Calculated properties

We ran a photodiode's simulation (drift-diffusion, with HSE06's gap and carriers and r2SCAN's spectrum) on InAl₄BiSb₄ (R3m, No. 160) (wavelength: 940, thickness: 800, diameter: 10, bias: 2.8, gap: HSE06, bands: hse06) and found that its photodiode 3 dB bandwidth is 60.65 GHz, its photodiode quantum efficiency (QE) at 940 nm is 50 %, its product of 3 dB bandwidth and QE is 30.39 GHz and its saturation photocurrent per unit area is 22848.8 A/cm². We ran a photodiode's simulation (drift-diffusion from r2SCAN and HSE06, with an input set by hand) on HgZn₂Te₃ (Imm2, No. 44) (wavelength: 670, thickness: 2500, diameter: 30, bias: 5, gap: HSE06, bands: semilocal, shift: 0.54) (remark: with an input set by hand) and found that its photodiode 3 dB bandwidth is 15.99 GHz, its photodiode quantum efficiency (QE) at 670 nm is 100 %, its product of 3 dB bandwidth and QE is 15.94 GHz and its saturation photocurrent per unit area is 2237.1 A/cm².